DFT results

Calculations on Ga$_{2}$Ca$_{3}$Si$_{3}$O$_{12}$ garnet with r²SCAN yield a K/G of 1.75, a longitudinal sound velocity of 8.35 km s⁻¹, a shear wave velocity of 4.76 km s⁻¹, an average elastic wave velocity v$_{m}$ of 5.29 km s⁻¹, a θ$_{Debye}$ of 713 K and a minimum lattice thermal conductivity κ$_{min}$ of 2.0 W/(m K).